With PBEsol, we obtain for the (110) surface plane of TiV2Ir (space group Ama2) (7.8 Å film) a surface energy per unit area of 3.2 J/m^2.
Calculations on the (10-14) surface plane of Ba6SnNb4O18 (space group R-3m) (BaO-terminated, with Ba beneath) with r2SCAN yield a surface energy per unit area of 1.0 J/m^2.
Calculations on the (011) surface of CaYZn4 (space group Imm2) with r2SCAN yield a surface energy per unit area of 0.9 J/m^2.
Calculations on the (01-12) surface plane of Co2Ga3 (space group P-3m1) with r2SCAN yield a surface energy per unit area of 1.6 J/m^2.
Calculations on the (10-10) surface plane of barium gallate (space group P63) with r2SCAN yield a surface energy per unit area of 1.2 J/m^2.
With HSE06, we obtain for the (101) surface plane of Au5Ag4Ge (space group P4/mmm) (11.4 Å film) (remark: doubtful: it includes the strain energy of another functional's geometry) a surface energy per unit area of 0.8 J/m^2.
Calculations on the (11-21) surface plane of Ta2Ni3Si Laves phase with r2SCAN yield a surface energy per unit area of 2.8 J/m^2.
Calculations on the (10-10) surface plane of Sc4RhPd2Au (space group R-3m) (6.7 Å film) with r2SCAN yield a surface energy per unit area of 1.5 J/m^2.
Calculations on the (100) surface of Fe4Rh3Ir9 (space group Pm-3n) with r2SCAN yield a surface energy per unit area of 2.8 J/m^2.
With r2SCAN, we obtain for the (021) surface plane of Y3InTe6 (space group Cmc21) a surface energy per unit area of 0.4 J/m^2.
Calculations on the (100) surface plane of TiAl3N4 (space group I4/mmm) (6.2 Å film) with PBEsol yield a surface energy per unit area of 1.5 J/m^2.
Calculations on the (100) surface of Al4SiC4 (space group Pnma) with r2SCAN+rVV10 (remark: may be polar) yield a surface energy per unit area of 2.3 J/m^2.
With r2SCAN+D4, we obtain for the (130) surface of GeSe (space group Cmc21) a surface energy per unit area of 0.2 J/m^2.
Calculations on the (010) surface plane of BaAl4Se7 (space group Pc) (terminated by Se (out of 3 Se), with Se beneath) with r2SCAN+rVV10 yield a surface energy per unit area of 0.6 J/m^2.
Calculations on the (11-20) surface plane of DySbTe3 (space group R3m) with r2SCAN+rVV10 yield a surface energy per unit area of 0.6 J/m^2.
With r2SCAN, we obtain for the (0001) surface plane of KTi8O8N4 (space group P-3m1) a surface energy per unit area of 0.2 J/m^2.
Calculations on the (110) surface plane of Nb6AlSb (space group Pm-3) with r2SCAN yield a surface energy per unit area of 2.1 J/m^2.
With r2SCAN, we obtain for the (11-24) surface plane of DyZnGa (space group P63/mmc) a surface energy per unit area of 1.3 J/m^2.
With r2SCAN+rVV10, we obtain for the (100) surface plane of magnesium germanium arsenide (space group I-42d) a surface energy per unit area of 0.9 J/m^2.
With MACE-MPA-0 (machine-learned potential), we obtain for the (101) surface plane of FeRh3Al2 (space group P4/mmm) (5.6 Å film) a surface energy per unit area of 2.3 J/m^2.
With r2SCAN, we obtain for the (110) surface plane of Cu2ZnGeTe2S2 (space group Pmn21) a surface energy per unit area of 0.2 J/m^2.
Calculations on the (101) surface plane of Sc3Ti3N5 (space group C2/m) with r2SCAN yield a surface energy per unit area of 1.5 J/m^2.
With r2SCAN, we obtain for the (011) surface of Sc2Hf2ZrSi3 (space group Cmcm) a surface energy per unit area of 1.8 J/m^2.
With r2SCAN+rVV10, we obtain for the (110) surface of BeSiN2 (space group P-42c) a surface energy per unit area of 3.0 J/m^2.